compound  space group  system  method  remark  ħω_p of the lowest plasmon (most conductive polarisation or polarisation average) [eV]
orthorhombic VMoAs₂  Pmc2₁  -  r2SCAN, for the best-conducting or the mean polarisation  above a zero of ε1 at 5.08 eV that is too damped to count  21.34
trigonal Ta₄Be₂C₅  P3̄m1  wavelength: 633, thickness: 10  r2SCAN, for the best-conducting or the mean polarisation  above a zero of ε1 at 2.61 eV that is too damped to count  23.72